First-principles data

| compound | space group | functional | minimum direct energy gap less the fundamental gap with the dielectric-dependent hybrid DD-r²SCANH [eV] |
|---|---|---|---|
| Ga1 O7 Sb1 Y2 | Imma | DD-r2SCANH with spin-orbit coupling | 0.00 |
| B1 Bi1 Mg1 O4 | Pnma | DD-r2SCANH with spin-orbit coupling | 0.14 |